Computed values

Na2Zn2Se3 (space group C2/c) by HSE06 => conventional cell volume 1326 Å³, number of atoms in the cell 56
AlNbO$_{4}$ (space group Cmmm) by SevenNet-0 (machine-learned potential) => cell volume (Z = 2) 128.2 Å³, volume per atom 10.69 Å³
CrVMoO$_{7}$ (space group P-1) by r2SCAN+U => cell volume (20 atoms) 279.4 Å³, volume per atom 13.97 Å³
In$_{4}$Ga$_{3}$ScN$_{8}$ (space group Pm) by MACE-MPA-0 (machine-learned potential) => cell volume V (16 atoms) 227.6 Å³
PtPdV$_{6}$SiGe$_{3}$ (space group Pm) by PBEsol => unit cell volume 163.6 Å³, number of atoms in the cell 12, volume per atom 13.63 Å³
ScNiGa$_{4}$ (space group Cmcm) by r²SCAN => unit cell volume (Z = 4) 378.5 Å³
MgLa$_{3}$Zn$_{4}$ (space group R-3m) by r²SCAN => cell volume (hexagonal axes, 24 atoms) 590.8 Å³
GaIn$_{2}$N$_{3}$ (space group P3m1) by MACE-MPA-0 (machine-learned potential) => unit-cell volume (Z = 2) 176.1 Å³
Sc$_{2}$CoSiN$_{4}$ (space group P-6m2) by PBEsol => unit-cell volume 90.11 Å³, number of formula units Z 1
La$_{4}$IrS$_{3}$ (space group I4/mmm) by r2SCAN+rVV10 => unit cell volume 416.0 Å³, number of formula units Z 2, volume per atom 26.00 Å³
Sc$_{6}$MoO$_{12}$ (space group R-3) by PBEsol => cell volume V (hexagonal axes) 634.5 Å³, number of formula units Z 3
MgCN$_{2}$ (space group P6$_{3}$/mmc) by PBEsol => unit cell volume (8 atoms) 86.85 Å³, volume per atom 10.86 Å³
Au$_{5}$Bi$_{2}$Sb$_{4}$ (space group P-3m1) by LDA => unit-cell volume (Z = 1) 261.0 Å³
NaScO$_{2}$ (space group Fd-3m) by HSE06 => unit-cell volume (64 atoms) 735.4 Å³, volume per atom 11.49 Å³
perovskite KCoF$_{3}$ by PBE+D3 => conventional cell volume 68.20 Å³, number of atoms in the cell 5
rocksalt CdS (space group Fm-3m) by HSEsol => cell volume V (Z = 4) 156.6 Å³
Ba$_{2}$ScTaO$_{6}$ (space group P4/mmm) by PBEsol => unit-cell volume 139.1 Å³, number of atoms in the cell 10
B$_{7}$As$_{3}$Sb$_{4}$ (space group R3) by PET-MAD-S 1.6 (machine-learned potential) => unit cell volume (hexagonal axes, 42 atoms) 674.3 Å³
SbNiO$_{3}$ (space group R3) by MACE-MPA-0 (machine-learned potential) => conventional cell volume (hexagonal axes, Z = 6) 365.1 Å³
HgGeSe$_{2}$ (space group Pmn2$_{1}$) by PBE (remark: doubtful: it relaxed to a cell whose proportions differ from the given one's by over 8%) => cell volume V 210.7 Å³, number of atoms in the cell 8, volume per atom 26.34 Å³
Hf3CoIrCuInSb2 (space group P3m1) by r²SCAN => conventional cell volume (Z = 1) 176.3 Å³
La$_{4}$IrSn (space group P2$_{1}$/m) by r²SCAN => cell volume V (Z = 2) 391.7 Å³
TaSi$_{3}$C$_{4}$ (space group P3m1) by GFN1-xTB (tight binding) => cell volume V (16 atoms) 190.9 Å³
Sc5GaN6 (space group P2/m) by PET-OMAD-S (machine-learned potential) => unit cell volume 130.4 Å³, number of formula units Z 1
Lu$_{5}$Se$_{4}$O (space group I4/mmm) by r2SCAN+D3(BJ) => unit cell volume (Z = 2) 406.2 Å³
fluorite-type SiO$_{2}$ by PBE+D3 => volume of the unit cell (12 atoms) 95.37 Å³
CaPb$_{2}$TeO$_{6}$ (space group P2$_{1}$/c) by r²SCAN => unit cell volume (20 atoms) 285.2 Å³
BaTiS$_{3}$ (space group Amm2) by PBEsol => unit cell volume (10 atoms) 218.1 Å³
TaRh (space group P4/mmm) by optB88-vdW => volume of the unit cell (2 atoms) 31.90 Å³
Sb2TeSe2 (space group R-3m) by r2SCAN+rVV10 => volume of the unit cell (hexagonal axes, Z = 3) 434.1 Å³
Ca4SSe3 (space group P4/mmm) by PET-OMAD-S (machine-learned potential) => cell volume 196.1 Å³, number of formula units Z 1
Mg$_{4}$Rh$_{7}$P$_{6}$ (space group Im-3m) by PBEsol => unit cell volume (34 atoms) 476.7 Å³